At the r2SCAN meta-GGA level, NbSn2Ta4 (R-3m, #166) shows a 5d-projected local density of states at the Fermi level per eV per tantalum atom of 0.70, a 4d-projected local density of states at the Fermi level per eV per niobium atom of 1.05, a 5s-projected local density of states at the Fermi level per eV per tin atom of 0.023 and a 5p-projected local density of states at the Fermi level per eV per tin atom of 0.11.
At the r²SCAN+rVV10 with HSE06 band edges level, the Cu(100)/MgGeO3(110) contact, coincidence cell 2 (remark: this method failed a lab check: a barrier's change between two metals on one substrate) shows an n-SBH of 0.707 eV and a p-SBH of 3.88 eV.
According to r2SCAN meta-GGA, La2PdCuGe4 (Amm2) has an rms Fermi velocity of 0.51 ×10⁶ m/s, a logarithmic average phonon frequency ω_log of 12 meV, an α²F(ω)/ω-weighted RMS phonon energy of 14 meV, an electron-phonon coupling constant λ times mean square phonon energy of 92 meV², a λ-weighted median phonon energy of 11 meV and a maximum phonon energy of 29 meV.
According to r²SCAN+rVV10, a-(SiO2)0.742(P2O5)0.132(Al2O3)0.126 (remark: a learned potential made the glass) has a volumetric mass density of 2.338 g/cc, an E of 68.346 GPa, an average cation coordination number of 4.044, an average nearest-neighbor bond length of 1.628 angstrom and an energy of formation ΔE_f of -2.860 eV per atom.